DFT-r2SCAN gives Hf2Nb2CN [Cmmm] (on the lattice of Hf2Zr2CN) a D(E) averaged from about 0.2 eV below to about 0.2 eV above EF of 0.524 states/eV per atom, an orientationally averaged unscreened plasma frequency of 3.824 eV and a direction-averaged ρλ of 14.56 10⁻¹⁶ Ω m².
r2SCAN+rVV10 gives MoTeS4 [P2/m] a D(E) averaged from about 0.2 eV below to about 0.2 eV above EF of 0.175 states/eV per atom, a spin polarization P close to the Fermi level of 99.72 % and a largest local magnetic moment (spin contribution) of 1.752 μB.
DFT-HSE06 predicts that Al6 Nb1 [#12] (under uniaxial strain of +1.6% in the [001] direction, other dimensions fixed) has a D(E) averaged from about 0.2 eV below to about 0.2 eV above EF of 0.309 states/eV per atom, an E_strain of 2.536 meV/atom and a uniaxial tensile stress (negative in compression) of 3.187 GPa.
mBEEF predicts that As1 P3 Pd2 Sr1 [#44] has a D(E) averaged from about 0.2 eV below to about 0.2 eV above EF of 0.189 states/eV per atom.
DFT-PBEsol predicts that the (100) surface of UAsS [P4/nmm] (9.5 Å film) has a D(E) averaged from about 0.2 eV below to about 0.2 eV above EF of 1.807 states/eV per atom, a spin polarization P close to the Fermi level of 82.58 % and a largest local magnetic moment (spin contribution) of 1.971 μB.
DFT-r2SCAN predicts that CaLaSe2 [P4/mmm] (+1.5% biaxial strain in the (001) plane) has a D(E) averaged from about 0.2 eV below to about 0.2 eV above EF of 0.366 states/eV per atom, an average Fermi velocity of 6.722 10⁵ m/s, an E_strain of 6.083 meV/atom and a direction-averaged in-plane stress σip (positive for tension) of 2.251 GPa.
BEEF-vdW gives LiO8 [Cm] (at 6 GPa) a D(E) averaged from about 0.2 eV below to about 0.2 eV above EF of 0.302 states/eV per atom.
DFT-PBEsol predicts that Ga1 Nb1 Ru3 Ti1 [#38] (-1.5% [001] uniaxial strain) has a D(E) averaged from about 0.2 eV below to about 0.2 eV above EF of 0.209 states/eV per atom, an E_strain of 2.803 meV/atom and a uniaxial tensile stress (negative in compression) of -4.081 GPa.